Simulation summary

Ga₄CaO₇ [C2/c, No. 15], self-localized hole; r2SCAN; trapping energy 0.83 eV; trap level above the valence band edge 2.22 eV; distortion energy E_dist 1.39 eV
Mg2CdTe3 [Cc], self-trapped electron; r2SCAN+rVV10 (remark: no self-trapped carrier was found); trapping energy 0.00 eV
InSbO₄ [P2₁/c, No. 14], small electron polaron; r2SCAN (remark: no self-trapped carrier was found); trapping energy 0.00 eV
DyTb₂Cs₃S₆ [C2/m, No. 12], self-localized hole; r2SCAN+rVV10; trapping energy 0.03 eV; trap level above the valence band edge 0.47 eV; distortion energy E_dist 0.44 eV
W₃Te₂Se₄ [P-6m2, No. 187], self-localized hole; r2SCAN+rVV10 (remark: no self-trapped carrier was found); trapping energy 0.00 eV
Ir₂S₃ [Pbcn, No. 60], small electron polaron; r2SCAN (remark: no self-trapped carrier was found); trapping energy 0.00 eV
BaOHI [Pnma, No. 62], small electron polaron; r2SCAN+rVV10 (remark: no self-trapped carrier was found); trapping energy 0.00 eV
BiAgSCl₂ [Cmcm, No. 63], small electron polaron; r2SCAN (remark: no self-trapped carrier was found); trapping energy 0.00 eV
ordered AgIn₀.₅Ga₀.₅S₂ [I-4, No. 82], self-localized hole; r2SCAN (remark: no self-trapped carrier was found); trapping energy 0.00 eV